Simulation summary

* TaAg$_3$Te$_2$Se$_2$ in Cmm2, no. 35: r2SCAN and r2SCAN+rVV10 ion-clamped dielectric constant 5.98, lattice contribution to the permittivity ε$_{latt}$ 0.41, RI 2.45, n$_{max}$ − n$_{min}$ 0.062, sub-bandgap reflectance 0.176, electronic polarizability volume 36.3 Å³ per formula unit